## LaZnGeH (No. 129)
PBE results
magnetic moment: 0.00 μB/formula unit

## KCuZnTe2 (No. 8)
r2SCAN+rVV10 results
total spin moment per formula unit: 0.00 μB

## Y4RuCd (F-43m)
r2SCAN results
total magnetic moment: 0.00 μB/formula unit

## LiAu5Si (P4/mmm)
r2SCAN results
total magnetic moment: 0.00 μB per formula unit

## Zn2InSbO6 (No. 146)
r2SCAN results
magnetic moment: 0.00 μB/formula unit

## MnCo3 (P63/mmc)
AM05 results
M_tot: 1.78 μB per formula unit

## CsLaTe4 (No. 125)
r2SCAN+rVV10 results
net magnetic moment: 0.00 μB/formula unit

## Ba2Ni7F18 (P-1)
r2SCAN+U results
total magnetic moment: 2.00 μB/formula unit